DFT results

Calculations on InBrF2 (#12) with r²SCAN+rVV10 yield a hole mass 3° off [10−1] of 1.2 mₑ and a hole mass 2° off [101] of 4.4 mₑ.